Compound & Space group & Functional & Remark & Result \\
\hline
MnCrW₂ & Fm-3m, no. 225 & SOGGA11 & - & density of states within about 0.2 eV of the Fermi energy 0.894 states/eV per atom; average band velocity magnitude at E_F 3.083 10⁵ m/s; C12 181.3 GPa; C44 98.66 GPa \\
InNi₃Ag₂ & R-3m, no. 166 & PBEsol & - & density of states within about 0.2 eV of the Fermi energy 0.800 states/eV per atom; G_H 47.80 GPa; VRH-averaged elastic modulus E 128.8 GPa; C11 215.9 GPa; C12 115.7 GPa; C13 105.5 GPa \\
LaO₂ & Fm-3m, no. 225 & WC & doubtful: a missing or small moment may come from starting with too little spin, or none & density of states within about 0.2 eV of the Fermi energy 1.829 states/eV per atom; average band velocity magnitude at E_F 1.708 10⁵ m/s; energy relative to the C2/m phase 287.4 meV atom⁻¹ \\
ordered Sb₂Se₀.₅Te₂.₅ & Imm2, no. 44 & PBEsol & - & density of states within about 0.2 eV of the Fermi energy 0.651 states/eV per atom \\